r²SCAN+rVV10 shifted to the HSE06 gap predicts that C6H2N14O4 (P21/c) has a static refractive index n(0) of 1.85, an electronic dielectric constant of 3.41, a RI at 589 nm of 1.92, a double refraction at long wavelengths of 0.338, a birefringence Δn at 589 nm of 0.376 and a ν_d of 13.
r²SCAN+rVV10 predicts that C6O10N10F2 (P21/c, #14) has a ΔH_f of -0.03 eV atom⁻¹.
DFT (r2SCAN) predicts that AuRbC2 (P42/mmc, #131) has a ΔH_f of 0.08 eV atom⁻¹.
hybrid DFT (HSE06) predicts that Fe2ScO5B (Pbam, #55) has a theoretical energy band gap of 2.84 eV.
r²SCAN+rVV10 predicts that BiIn2K2Sb (Cm, #8) has a density of 5.28 g/cm3, an E_compound − E_competing phases of 2 meV atom⁻¹, an atomisation energy per atom of 2.54 eV atom⁻¹ and an electronic DOS g(E_F) of 0.01 per eV per atom.
hybrid DFT (HSE06) gives OsCs2Br2Cl4 (I4/mmm, #139) a theoretical energy band gap of 1.48 eV.
Boltzmann equation in r²SCAN+rVV10 gives Bi2Sc2BaO (P4/mmm, #123) (remark: without scattering by electrons; metallic, and in good metals electrons carry most of the heat; the lattice part leaves out scattering by electrons, so may be too high) a ratio of κ_L in the most conductive direction to that in the least conductive at 300 K (Boltzmann transport, r²SCAN) of 2.40, a lowest directional κ_L at 300 K (r2SCAN, phonon BTE) of 1.78 W m-1 K-1 and a Tr(κ_L)/3 at 300 K from DFT (r2SCAN) and the Boltzmann transport equation of 3.44 W m-1 K-1.
DFT (r2SCAN) predicts that rubidium hexafluoroplumbate (P-3m1, #164) has an elastic stiffness constant C11 of 48.7 GPa, an elastic stiffness constant C12 of 19.5 GPa, an elastic stiffness constant C13 of 18.7 GPa, an elastic stiffness constant C33 of 39.1 GPa, an elastic stiffness constant C44 of 15.6 GPa and an elastic stiffness constant C14 of -1.8 GPa.
r²SCAN and r²SCAN+rVV10 predicts that ordered CdTe0.25Se0.75 (Pmm2, #25) has an ω_LO,max of 201 1/cm.
DFT (LDA) predicts that CuGeAsSe (R3m) has a near-Fermi-level density of states (DOS, window half-width ≈ 0.2 eV) of 0.170 states/eV per atom and a ⟨v_F⟩ of 4.258 10⁵ m/s.
r²SCAN + SOC gives AgCoY2C (P4/mmm, #123) a magnetocrystalline anisotropy constant of 0.30 MJ/m³.
hybrid DFT (HSE06) predicts that LaCu(SO4)2 (P-3m1) has a theoretical minimum direct energy gap of 4.02 eV and a theoretical band gap in the presence of spin-orbit coupling of 3.90 eV.